r2SCAN+rVV10 with HSE06 band edges run on PbI2 on phosphorene (remark: this method failed a lab check: barrier for holes) finished: valence band discontinuity ΔEv (positive if higher in phosphorene) = 1.41 eV
r2SCAN+rVV10 with HSE06 band edges run on ZrSe2/HfSSe vdW heterojunction (remark: this method failed a lab check: barrier for holes) finished: valence band discontinuity ΔEv (positive if higher in HfSSe) = -0.218 eV